DFT results

clinopyroxene CaGe<sub>2</sub>MgO<sub>6</sub> | HSE06 with spin-orbit coupling where it matters, at 300 K | HSE06 electron DOS mass: 0.40 m₀
hafnium tin sulfide HfSn<sub>2</sub>S<sub>4</sub> (#55), carriers: electrons | HSE06 with spin-orbit coupling where it matters, at 300 K | HSE06 electron DOS mass: 2.12 m₀
Bi3AlO6 (Cmc21) | HSE06 with spin-orbit coupling where it matters, at 300 K | HSE06 electron DOS mass: 2.71 m₀
ZnSO4 (Cmcm) | HSE06 with spin-orbit coupling where it matters, at 300 K | HSE06 electron DOS mass: 0.45 m₀